* TiVIr2 [Cmcm, No. 63]: DFT (r2SCAN) cell volume 229.1 Å³, number of formula units Z 4
* CO2 [P43212, No. 96]: DFT (r2SCAN) cell volume 90.36 Å³, number of atoms in the cell 12
* CsNaPo [P4/nmm, No. 129]: r2SCAN+rVV10 cell volume (Z = 2) 252.5 Å³, volume per atom 42.09 Å³
* Al2SbBi [P-4m2, No. 115]: rev-vdW-DF2 cell volume (Z = 1) 127.5 Å³